Simulation summary

Within DFT-r2SCAN, zinc-blende TlP is found to have a conventional cell volume (Z = 4) of 221.1 Å³ and a volume per atom of 27.64 Å³.
B₂Al₂NAsP₂ in C2, monoclinic was studied in MS1, where its unit-cell volume (Z = 2) equals 219.9 Å³.
HfSn₃O₅ in P2₁/c, monoclinic was studied in r2SCAN+rVV10, where its unit cell volume (Z = 4) equals 574.9 Å³.
Within r2SCAN+U, Er₂Cu(SeO₄)₂(TeO₃)₂ in P1̄, triclinic is found to have a unit cell volume of 287.3 Å³ and a number of atoms in the cell of 21.
WPBr in P6̄m2, hexagonal was studied in PBE+D3(BJ), where its unit-cell volume equals 106.7 Å³ and its number of formula units Z equals 2.
Within PET-MAD-S 1.6 (machine-learned potential), RbKPb₂Sb₂ in P3m1, trigonal is found to have a conventional cell volume of 236.4 Å³, a number of atoms in the cell of 6 and a volume per atom of 39.39 Å³.
ordered Ge₀.₃₇₅Si₀.₆₂₅ in P3m1, trigonal was studied in GFN1-xTB (tight binding), where its cell volume equals 182.4 Å³ and its number of atoms in the cell equals 8.
Within r2SCAN+rVV10, La₂Co₂Ga in R3̄m, rhombohedral is found to have a cell volume V (hexagonal axes, Z = 3) of 367.5 Å³.
Within PET-MAD-S 1.6 (machine-learned potential), SrZnF₄ in Cmcm, orthorhombic is found to have a volume of the conventional unit cell of 336.7 Å³, a number of formula units Z of 4 and a volume per atom of 14.03 Å³.
BaCaPdO₄ in P2/m, monoclinic was studied in DFT-PBEsol, where its unit-cell volume equals 114.5 Å³ and its number of formula units Z equals 1.
alpha-CsPbI₃ in Pm3̄m, cubic was studied in SevenNet-l3i5 (machine-learned potential), where its volume of the unit cell equals 260.0 Å³ and its number of formula units Z equals 1.
Within DFT-PBEsol, Ga₃PAs₂ in Pmm2, orthorhombic is found to have a unit cell volume of 261.1 Å³ and a number of atoms in the cell of 12.
Within rev-vdW-DF2, Ge8SSe3Te4 in Pm is found to have a conventional cell volume of 412.4 Å³, a number of formula units Z of 1 and a volume per atom of 25.78 Å³.
Within PET-OMat-S (machine-learned potential), CaMg₂Al₂ in I4/mmm, tetragonal is found to have a unit cell volume (Z = 2) of 241.9 Å³.
Within MACE-MPA-0+D3(BJ) (machine-learned potential), InGa₃Al₄Se₈ in P3m1, trigonal is found to have a unit cell volume of 404.0 Å³, a number of atoms in the cell of 16 and a volume per atom of 25.25 Å³.
Within DFT-PBE, Rb₂SnTe₅ in I4/mcm, tetragonal is found to have a cell volume (Z = 4) of 1252 Å³.
Within DFT-PBEsol, Pb3CdSeTe3 in Amm2 is found to have a conventional cell volume of 504.3 Å³ and a number of atoms in the cell of 16.
Within DFT-PBEsol, Li₂SnGeSe₃S in Cm, monoclinic is found to have a unit cell volume of 365.0 Å³, a number of atoms in the cell of 16 and a volume per atom of 22.81 Å³.
Within rVV10, TaNbN in P3m1 is found to have a cell volume V (Z = 1) of 42.17 Å³.
TaSTe in F-43m was studied in CHGNet 0.3.0 (machine-learned potential), where its unit cell volume equals 1266 Å³ and its number of atoms in the cell equals 48.
Within PET-OMat-S (machine-learned potential), α-BeSO₄ is found to have a cell volume (Z = 2) of 147.8 Å³.
Within DFT-r2SCAN, Sn₂TaSb₃O₁₂ in P1, triclinic is found to have a unit cell volume (18 atoms) of 231.0 Å³.
ScHfTaO₆ in P3̄1c, trigonal was studied in DFT-r2SCAN, where its cell volume (18 atoms) equals 217.4 Å³ and its volume per atom equals 12.08 Å³.
LaYCl₆ in P6̄, hexagonal was studied in DFT-PBEsol, where its cell volume V (8 atoms) equals 194.8 Å³.
Ta5Mo2 in I4/mmm was studied in DFT-r2SCAN, where its volume of the unit cell (Z = 2) equals 241.5 Å³.
RhGa₃ in P4₂/mnm, tetragonal was studied in DFT-PBEsol, where its volume of the conventional unit cell (16 atoms) equals 273.1 Å³ and its volume per atom equals 17.07 Å³.
Li₂SrBr₄ in Pnma, orthorhombic was studied in r2SCAN+rVV10, where its volume of the unit cell equals 697.8 Å³ and its number of atoms in the cell equals 28.
scheelite-type BaMoO₄ in I4₁/a, tetragonal was studied in DFT-r2SCAN, where its volume of the conventional unit cell equals 402.5 Å³ and its number of atoms in the cell equals 24.
Within DFT-r2SCAN, CuV₁₂O₃₀ in C2/m, monoclinic is found to have a volume of the conventional unit cell of 1078 Å³ and a number of atoms in the cell of 86.
Within DFT-PBEsol, YAl₃P₃N in Cm, monoclinic is found to have a unit cell volume of 310.0 Å³ and a number of formula units Z of 2.
Within AM05, Zn2PbO4 in Fd-3m is found to have a unit cell volume (56 atoms) of 691.3 Å³.
Within DFT-PBE, HfPbO₄ in P4̄m2, tetragonal is found to have a volume of the unit cell (6 atoms) of 74.81 Å³.